Simulation summary

Within SCAN, Hf2WMoSi8 [Cmm2] is found to have a volume of the unit cell (24 atoms) of 348.6 Å³.
SbTe3Se2 [No. 6] was studied in GGA-PBEsol, where its volume of the unit cell equals 169.8 Å³ and its number of formula units Z equals 1.
half-Heusler ZrIrAs was studied in PET-OMAD-S (machine-learned potential), where its volume of the unit cell (12 atoms) equals 227.4 Å³ and its volume per atom equals 18.95 Å³.
the thorium ruthenium iridium arsenide ThRuIrAs2 [No. 129] was studied in r²SCAN, where its volume of the unit cell (10 atoms) equals 182.6 Å³.
Within SevenNet-l3i5 (machine-learned potential), NaLiHfTeO6 [No. 146] is found to have a volume of the unit cell (hexagonal axes, Z = 3) of 386.7 Å³.
Within optB88-vdW, KNaH2 [P4/mmm] is found to have a volume of the unit cell of 74.13 Å³ and a number of formula units Z of 1.
Within rev-vdW-DF2, the gold tungsten sulfide Au2WS4 [No. 12] is found to have a volume of the unit cell of 666.4 Å³ and a number of atoms in the cell of 28.
intermetallic FeAu3Al2 [No. 123] was studied in GGA-PBEsol, where its volume of the unit cell (Z = 1) equals 92.06 Å³.